Computed values

1. TaYbH7 [P21/m, #11]: r²SCAN intensity reflection coefficient at 450 nm 18 %, intensity reflection coefficient at 550 nm 20 %, intensity reflection coefficient at 633 nm 21 %, intensity reflection coefficient at 650 nm 20 %
2. Sn2ZnAu [R3m, #160]: r²SCAN intensity reflection coefficient at 450 nm 77 %, intensity reflection coefficient at 550 nm 73 %, intensity reflection coefficient at 633 nm 73 %, intensity reflection coefficient at 650 nm 72 %
3. HfLa3As4 [Cmmm, #65]: r2SCAN+rVV10 intensity reflection coefficient at 450 nm 36 %, intensity reflection coefficient at 550 nm 37 %, intensity reflection coefficient at 633 nm 36 %, intensity reflection coefficient at 650 nm 36 %
4. CeK3F8 [Pm-3m, #221]: r²SCAN intensity reflection coefficient at 450 nm 4 %, intensity reflection coefficient at 550 nm 3 %, intensity reflection coefficient at 633 nm 6 %, intensity reflection coefficient at 650 nm 5 %
5. IrHfSc2 [Cmcm, #63]: r²SCAN intensity reflection coefficient at 450 nm 46 %, intensity reflection coefficient at 550 nm 51 %, intensity reflection coefficient at 633 nm 53 %, intensity reflection coefficient at 650 nm 53 %
6. ZnAu2LaSi [I-4m2, #119]: r²SCAN intensity reflection coefficient at 450 nm 51 %, intensity reflection coefficient at 550 nm 61 %, intensity reflection coefficient at 633 nm 59 %, intensity reflection coefficient at 650 nm 59 %
7. Mn3V2Nb [P4/mmm, #123]: r²SCAN intensity reflection coefficient at 450 nm 53 %, intensity reflection coefficient at 550 nm 57 %, intensity reflection coefficient at 633 nm 60 %, intensity reflection coefficient at 650 nm 60 %
8. half-Heusler SnIrTi: r²SCAN intensity reflection coefficient at 450 nm 52 %, intensity reflection coefficient at 550 nm 58 %, intensity reflection coefficient at 633 nm 56 %, intensity reflection coefficient at 650 nm 55 %